DFT results

[r²SCAN+SOC] BaCdSn (space group P6_3/mmc, no. 194): unit cell volume (Z = 2) = 206.4 Å³